Simulation summary

According to r²SCANh, Ag8InAs7Se16 (P-1) (nonmagnetic calculation) has a computed least direct gap of 1.12 eV and a density of 6.20 g/cm³.
At the HSE06 level, Y2Hf2O5S2 (I4/mmm) shows a computed least direct gap of 3.54 eV, a computed band gap with spin-orbit coupling of 3.49 eV and a computed least direct gap with spin-orbit coupling of 3.49 eV.
According to r2SCAN, rutile TiO2 (P42/mnm) has a computed least direct gap of 2.22 eV. Experiment gives TiO2 (P42/mnm) a smallest direct gap of 3.2 eV (rutile).
At the r²SCAN+U level, Cu2CoSeO6 (C2/c) shows a computed least direct gap of 1.36 eV.
At the r²SCAN+U level, Li3FeV4O12 (C2) shows a computed least direct gap of 1.47 eV.
At the HSE06 level, InAlS3 (P6_1) shows a computed least direct gap of 3.56 eV, a density of 3.29 g/cm³ and an energy above competing phases of -16 meV/atom.
According to HSE06, K4Ge(P2S6)2 (C2/c) (lattice parameters and atomic positions from r2SCAN+rVV10) has a computed least direct gap of 3.22 eV.
At the GW (G₀W₀@r²SCAN) level, MgZnS2 (Pmc21) shows a computed least direct gap of 4.50 eV, a quasiparticle weight at valence top of 0.78, a quasiparticle weight at conduction bottom of 0.82, a computed band gap with spin-orbit coupling of 4.48 eV and a computed least direct gap with spin-orbit coupling of 4.48 eV.
According to r²SCAN+rVV10, AgGaTeSe (I2_12_12_1) has a computed least direct gap of 0.81 eV and a computed band gap with spin-orbit coupling of 0.67 eV.
At the HSE06 level, KAc2(IO6)(O2) (P2/m) shows a computed least direct gap of 3.96 eV, a computed band gap with spin-orbit coupling of 3.74 eV and a computed least direct gap with spin-orbit coupling of 3.96 eV.
At the HSE06 level, CsGdSeS (P-6m2) shows a computed least direct gap of 2.79 eV.
At the HSE06 level, cubic Lu2Ge2O7 shows a computed least direct gap of 5.49 eV and a computed band gap with spin-orbit coupling of 5.29 eV.